Q: What does r2SCAN+D3(BJ) give for BaCaMg4Sb4 in Cmmm (1 + 1 superlattice) (remark: doubtful)?
A: The electron effective mass is 0.27 mₑ.

Task: estimate the r2SCAN+U result for AlCrSbO6 in P42nm, no. 102.
Answer: electron effective mass 6.00 mₑ

Q: What does r2SCAN give for ScGaO3 in P63cm?
A: The electron effective mass is 0.46 mₑ.

Q: What does r2SCAN give for rhombohedral Ir$_2$Se$_3$ in R-3c?
A: The electron effective mass is 0.92 mₑ.

Task: estimate the r2SCAN+rVV10 result for orthorhombic Cs$_2$HfS$_3$ in Cmcm.
Answer: electron effective mass 0.73 mₑ

Q: What does TASK give for α-PbO?
A: The electron effective mass is 0.36 mₑ.

Q: What does M11-L give for tetragonal K$_2$O$_8$IBr in I-4m2?
A: The electron effective mass is 0.73 mₑ.

Task: estimate the r2SCAN+rVV10 result for trigonal Rb$_3$Sb$_2$Br$_9$ in P-3m1.
Answer: electron effective mass 0.41 mₑ